formula	space group	theory	absolute value of eQV_zz/h at the thorium nucleus [MHz]	Th NQR frequency ν<sub>NQR</sub> (highest line) [MHz]
Ba2CrThTe7	Pnma	r²SCAN+rVV10	975	259